DFT results

r2SCAN+rVV10 predicts that glassy Al0.74Hf0.26O1.63 (remark: a learned potential made the glass) has a density of 5.211 g/cm^3, an elastic modulus of 154.673 GPa, an average cation coordination number of 5.084, an average bond length d_avg of 1.901 Å and a formation energy per atom of -3.356 eV per atom.
r2SCAN predicts that Rh2TaV5 in P-4m2 has a cell parameter a of 4.807 Å, a lattice parameter c of 4.872 Å, a density of 9.461 g/cm^3, a nearest-neighbor distance averaged over all atoms of 2.475 Å, a min. Rh–1NN distance of 2.684 Å and a largest Rh–ligand distance in the first coordination shell of 2.755 Å.